DFT results

Task: estimate the DFT (r2SCAN) result for InN (space group P42/mnm).
Answer: cell volume 130.4 Å³ and number of formula units Z 4

Task: estimate the PET-OMAD-S (machine-learned potential) result for Cd2BeSeTe2 (space group P3m1, No. 156).
Answer: conventional cell volume 169.1 Å³ and number of atoms in the cell 6

Task: estimate the r²SCAN+rVV10 result for Tl3NbS4 (space group I-43m).
Answer: unit cell volume (Z = 2) 445.4 Å³

Q: What does DFT (r2SCAN) give for V2Ta (space group P-3m1)?
A: The volume of the conventional unit cell is 44.92 Å³ and the number of atoms in the cell is 3.